Simulation summary

## AgGaSe2 [P-4m2]
r2SCAN+rVV10 results
me* (∥ ab): 0.071 m_0
electron m* (∥ c): 0.14 m_0

## Co(IO3)2·4H2O [P21/c]
r2SCAN+rVV10 results
electron effective mass at 4° from c*: 49 m_0

## LiSr2SiO4F [P21/m]
DFT-r2SCAN results
effective electron mass in the b direction: 0.45 m_0
electron effective mass at 3° from the normal to the bc plane: 0.50 m_0
electron effective mass at 3° from the c axis: 0.54 m_0

## CaV2(P2O7)2 [P-1]
r2SCAN+U results
electron effective mass at 10° from [11−1]: 18 m_0

## Y2MgPdO6 [R-3]
DFT-r2SCAN results
me* (∥ ab): 5.0 m_0
electron m* (∥ c): 1.9 m_0

## Ho3NSe3 [C2/c]
DFT-r2SCAN results
electron effective mass at 4° from c*: 0.37 m_0
effective electron mass in the b direction: 0.58 m_0
me* (4° from [100]): 0.85 m_0

## K2BaCdBiSb [Pmc21]
r2SCAN+rVV10 results
electron effective mass along [100]: 0.067 m_0
electron m* (∥ c): 0.097 m_0
effective electron mass in the b direction: 0.13 m_0

## LaFe4Cm3O12 [Pm]
r2SCAN+U results
electron m* (∥ c): 5.2 m_0
effective electron mass in the b direction: 17 m_0
electron effective mass along [100]: 30 m_0

## trirutile Fe2TeO6
r2SCAN+U results
me* (∥ ab): 2.9 m_0
electron m* (∥ c): 5.8 m_0

## TlHgIrF6 [P-31c]
DFT-r2SCAN results
me* (∥ ab): 1.9 m_0
electron m* (∥ c): 1.9 m_0

## Pb8O5(AsO4)2 [C2/m]
DFT-r2SCAN results
electron effective mass at 19° from the c axis: 0.30 m_0
effective electron mass in the b direction: 0.39 m_0
electron effective mass at 19° from the normal to the bc plane: 0.41 m_0

## In(NO3)3·5H2O [C2/c]
r2SCAN+rVV10 results
electron effective mass at 16° from the normal to the bc plane: 9.3 m_0
effective electron mass in the b direction: 21 m_0
electron effective mass at 16° from the c axis: 47 m_0